First-principles data

compound	symmetry	theory	remark	result
PdAuCu2In8	I4/mmm	DFT-PBEsol	-	unit cell volume (24 atoms) 512.6 Å³; volume per atom 21.36 Å³
Cr4HO6	R3	r2SCAN+U	-	unit cell volume (hexagonal axes, Z = 3) 294.0 Å³; volume per atom 8.910 Å³
AgCuCl2	P3m1	GFN1-xTB (tight binding)	-	unit cell volume (Z = 1) 94.78 Å³
spinel MnNi2O4	-	DFT-r2SCAN	-	unit cell volume (56 atoms) 557.6 Å³
Bi4MgO9	P2/c	DFT-r2SCAN	-	unit cell volume (Z = 2) 398.2 Å³
ScTaO4	I41/a	DFT-PBE	-	unit cell volume (Z = 4) 268.0 Å³
sodium copper trifluoride (NaCuF3)	Pnma	DFT-r2SCAN	-	unit cell volume 232.6 Å³; number of atoms in the cell 20
cesium chromate (Cs2CrO4)	Pnma	PBE0	-	unit cell volume (28 atoms) 614.0 Å³
GaAlSe3	Cmc21	SevenNet-0+D3(BJ) (machine-learned potential)	-	unit cell volume (Z = 4) 454.5 Å³
zirconium titanate (ZrTiO4)	P21/m	DFT (LDA)	-	unit cell volume (12 atoms) 124.4 Å³
MgSb	Pbca	PET-OMat-S (machine-learned potential)	-	unit cell volume 464.4 Å³; number of atoms in the cell 16
TaRuCN	P3m1	BLYP	doubtful: this method may have relaxed the cell to another structure than the given one	unit cell volume (4 atoms) 52.29 Å³